We ran HSE06+SOC on n-type carriers in BaNb<sub>2</sub>V<sub>2</sub>O<sub>11</sub> [R-3m] and found that its thermopower at 300 K for a doping level of 1e+18 cm⁻³ is -519 μV/K, its thermopower at 300 K for a doping level of 1e+19 cm⁻³ is -325 μV/K, its thermopower at 300 K for a doping level of 1e+20 cm⁻³ is -163 μV/K and its thermopower at 300 K for a doping level of 1e+21 cm⁻³ is -71 μV/K.

When n-type carriers in ordered Sr<sub>0.5</sub>Ca<sub>0.5</sub>P [P-62m] is calculated with r2SCAN+SOC (remark: The undoped crystal's own electrons and holes change the coefficient by 10 μV/K or more up to 10¹⁹ per cm³ at 900 K, and the second set's often at heavier doping and lower temperature too. Those values hang on the gap, and on giving electrons and holes the same relaxation time. r2SCAN usually makes a gap too narrow. HSE06 gives these bands a gap of 1.11 eV), the thermopower at 300 K for a doping level of 1e+18 cm⁻³ is -491 μV/K, the thermopower at 300 K for a doping level of 1e+19 cm⁻³ is -302 μV/K, the thermopower at 300 K for a doping level of 1e+20 cm⁻³ is -176 μV/K and the thermopower at 300 K for a doping level of 1e+21 cm⁻³ is -65 μV/K.

When electrons in Rh3InSnSe2 [R-3m] is calculated with HSE06+SOC, the thermopower at 300 K for a doping level of 1e+18 cm⁻³ is -19 μV/K, the thermopower at 300 K for a doping level of 1e+19 cm⁻³ is -20 μV/K, the thermopower at 300 K for a doping level of 1e+20 cm⁻³ is -22 μV/K and the thermopower at 300 K for a doping level of 1e+21 cm⁻³ is -30 μV/K.

We ran HSE06+SOC on n-type carriers in BaYAgSe<sub>3</sub> [Cmcm] and found that its thermopower at 300 K for a doping level of 1e+18 cm⁻³ is -444 μV/K, its thermopower at 300 K for a doping level of 1e+19 cm⁻³ is -251 μV/K, its thermopower at 300 K for a doping level of 1e+20 cm⁻³ is -92 μV/K and its thermopower at 300 K for a doping level of 1e+21 cm⁻³ is -24 μV/K.